{"formula": "monoclinic ZnCdS₂", "sg": "Cm", "xc": "vdW-DF-cx", "unit cell volume (16 atoms) [Å³]": 359.0}